First-principles data

Calculations on the H interstitial ($\mathrm{H_{i}}$) in SrGeO$_3$ in P$\bar{1}$ (in the growth that favours it most) with r2SCAN with HSE06 band edges (remark: further charges may be stable) yield a formation energy ΔE$_f$ with the Fermi level at the center of the bandgap of 0.30 eV.
Calculations on Al on Zn's site in CdZnGe2P4 in I-4 (in the growth that favours it most) with r2SCAN with HSE06 band edges (remark: further charges may be stable) yield a formation energy ΔE$_f$ with the Fermi level at the center of the bandgap of 0.23 eV.
With r2SCAN with HSE06 band edges, we obtain for a Li-for-Mg substitution ($\mathrm{Li_{Mg}}$) in CaMgGe in Pnma (in the growth that favours it most) (remark: Its formation energy is below zero at every Fermi level, so either the crystal takes up this defect in bulk, or a competing phase that would limit it isn't listed) a formation energy ΔE$_f$ with the Fermi level at the center of the bandgap of -0.31 eV.
Calculations on a missing Se atom ($\mathrm{v_{Se}}$) in NbSeCl$_3$ in P2/c (in the growth that favours it most) with r2SCAN+rVV10 with HSE06 band edges yield a formation energy ΔE$_f$ with the Fermi level at the center of the bandgap of 0.62 eV.
Calculations on a Cl-for-O substitution ($\mathrm{Cl_{O}}$) in Er$_2$Ge$_2$O$_7$ in P4$_1$2$_1$2 (site 8b at 0.06 0.66 0.18, in the growth that favours it most) with r2SCAN with HSE06 band edges yield a formation energy ΔE$_f$ with the Fermi level at the center of the bandgap of 1.35 eV.
With r2SCAN with HSE06 band edges, we obtain for a missing O atom ($\mathrm{v_{O}}$) in SrAu$_2$O$_4$ in I4$_1$/a (in equilibrium with the phases into which the crystal would decompose) a formation energy ΔE$_f$ with the Fermi level at the center of the bandgap of 1.34 eV.
Calculations on a missing F atom ($\mathrm{v_{F}}$) in Al$_2$Sn(BO$_3$)$_2$F$_2$ in I4$_1$/amd (in the growth that favours it most) with r2SCAN with HSE06 band edges yield a formation energy ΔE$_f$ with the Fermi level at the center of the bandgap of 2.02 eV.
With r2SCAN with HSE06 band edges, we obtain for an As-for-S substitution ($\mathrm{As_{S}}$) in NdPS in Pnma (site 4c at 0.48 0.25 0.69, in the growth that favours it most) a formation energy ΔE$_f$ with the Fermi level at the center of the bandgap of 1.27 eV.
With r2SCAN with HSE06 band edges, we obtain for a Cl-for-O substitution ($\mathrm{Cl_{O}}$) in K$_4$(H$_2$P$_2$O$_7$)$_2$·H$_2$O in C2/c (site 4e at 0 0.5 0.25, in the growth that favours it most) a formation energy ΔE$_f$ with the Fermi level at the center of the bandgap of 1.28 eV.
Calculations on a F-for-Se substitution ($\mathrm{F_{Se}}$) in CuGa$_3$As$_2$Se$_2$ in P$\bar{4}$m2 (in the growth that favours it most) with r2SCAN with HSE06 band edges yield a formation energy ΔE$_f$ with the Fermi level at the center of the bandgap of 1.70 eV.
With r2SCAN with HSE06 band edges, we obtain for a native Ga interstitial ($\mathrm{Ga_{i}}$) in Ga$_7$BN$_8$ in Cm (in the growth that favours it most) (remark: further charges may be stable) a formation energy ΔE$_f$ with the Fermi level at the center of the bandgap of 2.79 eV.
Calculations on S vacancy in AgNiSbS3 in P212121 (site 4a at 0.16 0.12 0.91, in the growth that favours it most) with r2SCAN with HSE06 band edges (remark: further charges may be stable) yield a formation energy ΔE$_f$ with the Fermi level at the center of the bandgap of 1.17 eV.